Ca2InSbAs (P21/m)
functional: r2SCAN+rVV10
colour CIELAB (L*): 71
colour CIELAB (a*): 3
colour CIELAB (b*): 6
colour CIELAB (C*): 7

Ce$_2$SiO$_4$Se (#57)
functional: hybrid DFT (HSE06)
sizes of the largest moments within atomic spheres (Ce): 0.96 μB

YSc$_2$In (#123)
functional: DFT (r2SCAN)
net magnetic moment: 0.46 μB per atom

Ba$_2$LaThO$_6$ (#14)
functional: DFT (r2SCAN)
magnetisation: 0.063 T
spin polarisation at Fermi level: -100 %

ScMnB$_4$ (#191)
functional: DFT (r2SCAN)
magnetisation: 0.56 T
spin polarisation at Fermi level: 24 %

In$_4$Sn$_5$Bi (#123)
functional: DFT (r2SCAN)
volume: 27.4 Å³ per atom

NbMoCo (#70)
functional: DFT (r2SCAN)
interband ε2 (3 eV): 24
interband ε2 (5 eV): 13

KBi2CuS4 (Cmc21), Ba on K's site, in the growth that favours it most
functional: r2SCAN with HSE06 band edges
formation energy with Fermi level at valence band top (charge +1): -0.81 eV
formation energy with Fermi level at valence band top (charge 0): 0.69 eV

Sr$_2$Ag$_4$InGe$_3$ (#115)
functional: DFT (r2SCAN)
wavelength (dip in reflectance): 460 nm
reflectance (dip in reflectance): 34 %

FePd$_3$Pt$_4$ (#139), (101)-oriented surface, top layer half a layer of Pd, then Pt and Fe
functional: DFT (r2SCAN)
work function: 5.02 eV

LaNi5Si2 (Immm)
functional: DFT (r2SCAN)
volume: 13.9 Å³ per atom

Cs$_2$LiLuI$_6$ (#225)
functional: DFT (PBEsol)
formation energy: -1.61 eV per atom